First-principles data

[r²SCAN+U] orthorhombic manganese(III) oxide (Mn2O3) [Pbca]: calculated band gap E_g = 0.11 eV; vs measured: Mn2O3 (ζ, perovskite, P-1): band gap = 0.45 eV (direct)
[r²SCAN] Y2Rh5SiB2 [P4/mbm]: calculated band gap E_g = 0.00 eV
[HSE06] hexagonal LiBeSb [P63mc]: calculated band gap E_g = 1.33 eV
[HSE06] cubic strontium subnitride (Sr2N) [Fd-3m]: calculated band gap E_g = 0.00 eV
[HSE06] KNaSnS3 [Cmcm]: calculated band gap E_g = 1.92 eV
[HSE06] trigonal GdAg2FeO4 [P-3m1]: calculated band gap E_g = 2.39 eV
[r²SCAN] monoclinic Zr4PtZn(100) surface [C2/m], 10.9-Å-thick slab: calculated band gap E_g = 0.00 eV
[HSE06] monoclinic C22H18Cl4O4 [C2/m]: calculated band gap E_g = 0.72 eV